Calculated properties

## Ba₂Rh₂In in Immm, #71
r²SCAN results
number of electrons in occupied 5p states per Ba atom: 5.9
occupied Ba 5p band centre relative to E_F: -13.69 eV
number of electrons in occupied 4d states per Rh atom: 8.7
occupied Rh 4d band centre relative to E_F: -1.80 eV
number of electrons in occupied 5s states per In atom: 1.5
occupied In 5s band centre relative to E_F: -5.76 eV

## Zr₂Zn₂In in P4/mbm, #127
r²SCAN results
number of electrons in occupied 4d states per Zr atom: 3.5
occupied Zr 4d band centre relative to E_F: -1.85 eV
number of electrons in occupied 3d states per Zn atom: 9.9
occupied Zn 3d band centre relative to E_F: -7.52 eV
number of electrons in occupied 5s states per In atom: 1.2
occupied In 5s band centre relative to E_F: -6.33 eV

## LaCuSe₂ in P2/m, #10
r2SCAN+rVV10 results
number of electrons in occupied 5d states per La atom: 1.9
number of electrons in occupied 4f states per La atom: 0.2
centroid of the occupied La 4f PDOS (E_VBM = 0): -1.42 eV
number of electrons in occupied 3d states per Cu atom: 9.7
centroid of the occupied Cu 3d PDOS (E_VBM = 0): -1.81 eV
number of electrons in occupied 4p states per Se atom: 4.7

## ScZrTi in P3̄m1, #164
r²SCAN results
number of electrons in occupied 3d states per Sc atom: 1.9
occupied Sc 3d band centre relative to E_F: -1.07 eV
number of electrons in occupied 4d states per Zr atom: 3.2
occupied Zr 4d band centre relative to E_F: -1.48 eV
number of electrons in occupied 3d states per Ti atom: 2.9
occupied Ti 3d band centre relative to E_F: -1.30 eV

## Ti2V2Ga in C2/m
r²SCAN results
number of electrons in occupied 3d states per Ti atom: 2.9
occupied Ti 3d band centre relative to E_F: -1.62 eV
number of electrons in occupied 3d states per V atom: 3.9
occupied V 3d band centre relative to E_F: -1.54 eV
number of electrons in occupied 4s states per Ga atom: 1.2
occupied Ga 4s band centre relative to E_F: -6.89 eV

## SrNbO₂N in P4mm, #99
r²SCAN results
number of electrons in occupied 4d states per Nb atom: 2.9
centroid of the occupied Nb 4d PDOS (E_VBM = 0): -3.44 eV
number of electrons in occupied 2p states per O atom: 5.0
centroid of the occupied O 2p PDOS (E_VBM = 0): -3.09 eV
number of electrons in occupied 2p states per N atom: 4.2
centroid of the occupied N 2p PDOS (E_VBM = 0): -1.09 eV

## La₂YbS₄ in I4̄2d, #122
r²SCAN results
number of electrons in occupied 3p states per S atom: 4.6
centroid of the occupied S 3p PDOS (E_VBM = 0): -3.93 eV

## NpOBr₂ in Cm, #8
r2SCAN+rVV10 results
number of electrons in occupied 4p states per Br atom: 5.2
centroid of the occupied Br 4p PDOS (E_VBM = 0): -2.27 eV